Simulation summary

Formula & Symmetry & System & Theory & Remark & Result \\
\hline
monoclinic Cd$_{2}$Cl$_{6}$KTl & No. 15 & - & r²SCAN+rVV10 & - & minimum Cd–Cl interatomic distance 2.47 Å; minimum Tl–Cl interatomic distance 3.09 Å; minimum K–Cl interatomic distance 3.10 Å \\
AgTaO3 & Pm-3m & - & DFT (PBEsol) & doubtful: two programs disagree under PBEsol & lowest zone-centre optic mode frequency (negative when imaginary) -33.20 cm-1 \\
orthorhombic CoGe$_{2}$La & No. 63 & - & r2SCAN meta-GGA & - & g(E$_{F}$) 0.34 per eV per atom \\
hexagonal CdCsSb & No. 194 & - & r2SCAN meta-GGA & without LO-TO splitting & highest phonon wavenumber at q = 0 (without LO–TO splitting) 159 cm-1 \\
monoclinic ordered BiSbSe$_{0.5}$Te$_{2.5}$ & No. 10 & - & HSE06+D3 & - & median optical transition energy E$_{med}$ 2.427 eV; mixing energy relative to Sb$_{4}$SeTe$_{5}$ and Bi$_{4}$SeTe$_{5}$ in the P2/m structure 5.019 meV per atom \\
C22H28N2O2S2 & C2 & - & r²SCAN+rVV10 & - & carbon 2p occupation number per atom 2.8; DOS-weighted average of E − E$_{VBM}$ over occupied C 2p states -5.24 eV; hydrogen 1s occupation number per atom 0.7; DOS-weighted average of E − E$_{VBM}$ over occupied H 1s states -5.77 eV; oxygen 2p occupation number per atom 4.3; DOS-weighted average of E − E$_{VBM}$ over occupied O 2p states -4.17 eV \\
monoclinic AgAlGe$_{2}$O$_{6}$ & No. 15 & hole carriers & r²SCAN with spin–orbit coupling & - & Seebeck coefficient (1e+18 cm⁻³ doping, 900 K) 767 uV/K; Seebeck coefficient (1e+19 cm⁻³ doping, 900 K) 568 uV/K; Seebeck coefficient (1e+20 cm⁻³ doping, 900 K) 370 uV/K; Seebeck coefficient (1e+21 cm⁻³ doping, 900 K) 170 uV/K \\
R-3m PtTe(0001) deposited on Pm-3m CoAl(110), fit 2 & - & - & r²SCAN+rVV10 & - & work of separation 1.54 J/m^2; minimum distance across the interface d$_{min}$ 2.54 Å; Φ(PtTe) − Φ(CoAl) -0.170 eV \\
alpha-KNO3 & Pnma & - & r²SCAN+rVV10 & - & net magnetic moment μ 0.00 μB/atom \\
silicon aluminum oxynitride glass (Si$_{0.63}$Al$_{0.37}$O$_{0.657}$N$_{0.772}$) & - & - & r2SCAN meta-GGA & a learned potential made the glass & low-frequency dielectric constant 7.864 \\
tetragonal BaPt$_{2}$S$_{3}$ & No. 92 & - & r2SCAN meta-GGA & - & frequency of the highest polar LO mode 427 cm-1 \\
trigonal CCrGaTi & No. 164 & - & r2SCAN meta-GGA & - & Drude plasma frequency 3.25 eV; root-mean-square Fermi velocity 3.84 ×10⁵ m/s; bulk resistivity × electron mean free path 18.8 ×10⁻¹⁶ Ω m²; smallest intraband plasma frequency 0.50 eV; highest plasma frequency ω$_{p}$ in any direction 3.97 eV; resistivity–mean free path product along the best axis 12.6 ×10⁻¹⁶ Ω m² \\
tetragonal AuBa$_{2}$In$_{3}$Sn$_{4}$ & No. 115 & - & r2SCAN meta-GGA & - & g(E$_{F}$) 0.32 per eV per atom \\
Ba2CoGe2O7 & P-421m & - & the RPA on the spins' coupling (on r²SCAN+U's orbitals) & too small to rank the orders & E$_{AFM}$ − E$_{FM}$ (RPA) -2 meV per magnetic atom \\
triclinic MgCrO$_{4}$·5H$_{2}$O & No. 2 & - & r²SCAN+rVV10 & - & electron DOS effective mass 14 mₑ; effective DOS N$_{c}$ (T = 300 K) 1.3e+21 cm⁻³; energy offset of the second conduction band from the first 0.01 eV; hole effective mass m$_{p}$* 25 mₑ; valence-band density-of-states effective mass 12 mₑ; effective density of states for holes at room temperature 1.1e+21 cm⁻³ \\
O-In glass (40 at.% In, balance O) & - & Cl interstitial (Cl$_{i}$), mean across sites, Fermi energy at the valence band edge, with molecular Cl$_{2}$ as the reference state & r2SCAN meta-GGA & the same calculation in HSE06 failed its lab check; a learned potential made the glass & formation energy in charge state +1 0.59 eV; formation energy in charge state 0 1.49 eV; formation energy in charge state -1 1.91 eV \\
tetragonal Os$_{2}$RuZr$_{6}$ & No. 140 & - & r2SCAN meta-GGA & - & mass per unit volume 9.28 g/cc; energy relative to the most stable decomposition products 42 meV per atom; cohesive energy (E$_{coh}$) 6.67 eV per atom; density of states at the Fermi level 0.76 per eV per atom \\
triclinic C$_{15}$H$_{16}$O$_{2}$S & No. 2 & - & r²SCAN with spin–orbit coupling & - & spin-orbit-induced spin splitting in the valence band 0.00 meV; valence-band linear Rashba/Dresselhaus spin-splitting coefficient 0.00 eV Å; spin splitting Δ$_{CB}$ 0.00 meV; coefficient α of the linear-in-k spin splitting in the conduction band 0.00 eV Å \\
Ca3Ag2Au & Cmmm & - & r2SCAN meta-GGA & metallic, and in good metals electrons carry most of the heat & bulk/shear modulus ratio 2.67; longitudinal acoustic velocity 3.32 km s⁻¹; speed of sound (transverse waves) 1.66 km s⁻¹; mean sound velocity v$_{m}$ 1.86 km s⁻¹; Debye temperature θ$_{D}$ 191 K; κ$_{L}$,min 0.44 W/m·K \\
tetragonal FeMnNi$_{6}$ & No. 123 & - & r2SCAN meta-GGA & - & bulk modulus B$_{0}$ 201 GPa \\
rhombohedral CaO$_{6}$SnTl$_{2}$ & No. 146 & - & r2SCAN meta-GGA & - & effective mass of electrons in the (001) plane 0.25 mₑ; m$_{e}$* along c 0.27 mₑ \\
orthorhombic CsH$_{6}$Li$_{2}$N$_{3}$ & No. 63 & - & r²SCAN+rVV10 & - & electron DOS effective mass 0.48 mₑ; effective DOS N$_{c}$ (T = 300 K) 8.2e+18 cm⁻³; energy offset of the second conduction band from the first 0.93 eV; hole effective mass m$_{p}$* 1.6 mₑ; valence-band density-of-states effective mass 2.3 mₑ; effective density of states for holes at room temperature 8.8e+19 cm⁻³ \\
MgRh2In & Fm-3m & - & r2SCAN meta-GGA & - & real part of the dielectric function at 633 nm -2.1; absorptive part ε$_{2}$ of the complex permittivity for 633 nm light 18 \\
monoclinic AgO$_{8}$S$_{2}$Ti & No. 12 & - & HSE06 hybrid DFT & - & computed direct gap E$_{g}$^dir 3.21 eV \\